First-principles data

1. ScYP2 (P4/mmm): DFT (LDA) directionally averaged linear coefficient of thermal expansion (CTE) at room temperature 9.235 ppm/°C, Grüneisen coefficient at a temperature of 300 K 1.482, molar heat capacity at constant pressure and 300 K 90.48 J/(mol K), S_298.15 100.92 J/(mol K)